Simulation summary

- Au2ZrSr (P4/mmm, #123): DFT (r2SCAN) cell volume 94.01 Å³, number of formula units Z 1
- SiO5S (C2/c, #15): DFT (PBE) unit cell volume (28 atoms) 294.0 Å³, volume per atom 10.50 Å³
- ScAgSiSe4 (I-4, #82): WC cell volume V 346.2 Å³, number of formula units Z 2
- HfCs2Br5I (I4mm, #107): rev-vdW-DF2 conventional cell volume 655.7 Å³, number of atoms in the cell 18
- Ru3As4Te2 (P21/c): r²SCAN+rVV10 unit cell volume 336.4 Å³, number of atoms in the cell 18
- M'-type terbium orthotantalate: hybrid DFT (HSE06) cell volume V 148.4 Å³, number of formula units Z 2
- BaCo2Ge (P63/mmc): HISS unit cell volume 187.8 Å³, number of formula units Z 2
- Na3LiSi3B9 (R-3m): DFT (r2SCAN) volume of the unit cell (hexagonal axes) 1220 Å³, number of atoms in the cell 96
- Co2Ti3Sc2 (C2/m, #12): DFT (r2SCAN) unit-cell volume 236.5 Å³, number of formula units Z 2, volume per atom 16.89 Å³
- niobium tin carbide MAX phase: PBEsol, at 300 K with vibrations, on the crystal relaxed again in that unit cell volume (Z = 2) 125.4 Å³, volume per atom 15.68 Å³
- AuFe4Mo (F-43m, #216): DFT (PBEsol) (remark: doubtful) conventional cell volume 293.6 Å³, number of formula units Z 4
- PtCuPSe2 (Cmc21, #36): DFT (r2SCAN) unit cell volume (Z = 4) 370.4 Å³
- celestine (strontium sulphate) (Pnma, #62): vdW-DF2 volume of the unit cell (24 atoms) 327.6 Å³
- Ni3CaBaGe2 (Pmma, #51): DFT (r2SCAN) cell volume 280.1 Å³, number of atoms in the cell 14
- MoW2Ta (P4mm, #99): r²SCAN+D3(BJ)-ATM unit cell volume (4 atoms) 64.67 Å³
- Zn11IrLa (C2/m, #12): DFT (r2SCAN) volume of the conventional unit cell (Z = 2) 410.0 Å³, volume per atom 15.77 Å³
- vacancy-ordered double perovskite rubidium hexabromostannate(IV) (Fm-3m, #225): DFT (r2SCAN) unit-cell volume 1243 Å³, number of formula units Z 4
- Sc2SiSe (R-3m): r²SCAN+rVV10 cell volume (hexagonal axes) 245.3 Å³, number of atoms in the cell 12, volume per atom 20.44 Å³
- beryllium monoxide (P63/mmc, #194): DFT (r2SCAN) unit cell volume 33.72 Å³, number of atoms in the cell 4
- Al4Co (I4/m, #87): DFT (PBEsol) unit cell volume 138.7 Å³, number of formula units Z 2
- Pb5SnS3TeSe2 (Cm, #8): DFT (r2SCAN) volume of the conventional unit cell 692.4 Å³, number of formula units Z 2
- AlAu (I4/mcm, #140): DFT (PBEsol) volume of the conventional unit cell (Z = 8) 363.5 Å³
- TiSn2O6 (C2): rigid-ion Morse (force field) unit-cell volume 226.7 Å³, number of formula units Z 2, volume per atom 12.60 Å³
- Pt3Zr2Ba2O8 (I4/mmm, #139): DFT (PBEsol) unit cell volume 451.1 Å³, number of formula units Z 2
- BeK4P2 (R-3m, #166): hybrid DFT (HSE06) unit-cell volume (hexagonal axes) 678.5 Å³, number of formula units Z 3
- Bi5Zr2O12 (C2/m): DFT (r2SCAN) unit cell volume 584.4 Å³, number of formula units Z 2
- VHfSiGe (Pmm2, #25): PET-OMat-S (machine-learned potential) unit cell volume 129.5 Å³, number of formula units Z 2, volume per atom 16.18 Å³
- Mo4W2TaTi2 (C2/m, #12): MACE-MPA-0 (machine-learned potential) unit-cell volume (18 atoms) 290.7 Å³
- ordered In0.25Ga0.75N (P3m1, #156): DFT (PBE) volume of the unit cell (8 atoms) 104.5 Å³, volume per atom 13.06 Å³
- dimagnesium silicate (Fddd, #70): hybrid DFT (HSE06) unit cell volume (Z = 8) 584.0 Å³
- WAu (Pm-3m): DFT (r2SCAN) volume of the unit cell 33.19 Å³, number of atoms in the cell 2
- tin(IV) oxide (P3221, #154): DFT (LDA) volume of the unit cell (9 atoms) 126.0 Å³, volume per atom 14.00 Å³